| Compound | Space group | Case | Functional | E$_{vac}$ − E$_{F}$ [eV] |
|---|---|---|---|---|
| BaNiGe | P4/nmm | (100) surface, 10.3 Å film | DFT (PBEsol) | 2.72 |